Calculated properties

Q: What does MEAM (force field) give for Co3Al2 [P4/mmm]?
A: The volume of the unit cell is 115.7 Å³ and the number of atoms in the cell is 10.

Q: What does r²SCAN+D4 give for Sb2Te2S [R-3m]?
A: The volume of the unit cell (hexagonal axes) is 453.2 Å³, the number of atoms in the cell is 15 and the volume per atom is 30.21 Å³.

Task: estimate the PET-OMAD-S (machine-learned potential) result for SeO2 [P43212].
Answer: volume of the unit cell (12 atoms) 170.4 Å³ and volume per atom 14.20 Å³

Task: estimate the HSE06 result for BeZn3Te4 [I-42m].
Answer: volume of the unit cell 434.6 Å³, number of atoms in the cell 16 and volume per atom 27.17 Å³

Task: estimate the LDA result for Ag1 Al1 Ru1 Ta1 [No. 216].
Answer: volume of the unit cell 243.0 Å³ and number of atoms in the cell 16

Q: What does PET-OMat-S (machine-learned potential) give for Br2 Cl2 Na1 Y1 [No. 160]?
A: The volume of the unit cell (hexagonal axes) is 516.6 Å³ and the number of formula units Z is 3.

Q: What does PBEsol give for Ca1 Pb1 S1 Sn2 Te3 [No. 12]?
A: The volume of the unit cell is 971.5 Å³ and the number of formula units Z is 4.

Task: estimate the PET-OMat-S (machine-learned potential) result for Cs1 Li2 Sb1 [No. 59].
Answer: volume of the unit cell 257.9 Å³ and number of formula units Z 2